When BaHo4Si5O17 in P21/m is calculated with r2SCAN, the mean Bader basin volume (Ba) is 25.0 Å³, the mean Bader basin volume (Ho) is 13.4 Å³, the mean Bader basin volume (Si) is 2.8 Å³ and the mean Bader basin volume (O) is 15.6 Å³.
We ran r²SCAN+rVV10 on C$_{26}$H$_{18}$N$_8$O$_6$ in No. 2 and found that its electrons per atom (filled shells, C 2p) is 2.5, its band centre from the valence band top (filled shells, C 2p) is -5.86 eV, its electrons per atom (filled shells, H 1s) is 0.6, its band centre from the valence band top (filled shells, H 1s) is -6.77 eV, its electrons per atom (filled shells, O 2p) is 4.5 and its band centre from the valence band top (filled shells, O 2p) is -4.52 eV.
When cesium nitrate (CsNO$_3$) in No. 160 is calculated with DD-RSH-CAM with spin-orbit coupling, the calculated excess of the least direct gap over the band gap by DD-RSH-CAM is 0.00 eV.
When Mn$_2$AlSi in No. 139 is calculated with r2SCAN, the highest phonon frequency is 376 cm-1, the mean phonon frequency is 246 cm-1, the Debye temperature of the mean phonon frequency is 471 K, the widest phonon gap is 0 cm-1, the zero point energy is 45.7 meV/atom and the isochoric specific heat at 298 K is 0.534 J/(g K).